DFT results

At the DFT-r2SCAN level, ZrCrMn (Pm) shows a magnetic moment per atom of 0.01 μB/atom.
According to r²SCAN+U+rVV10, tungsten(V) chloride (C2/m) has a magnetic moment per atom of 0.17 μB/atom.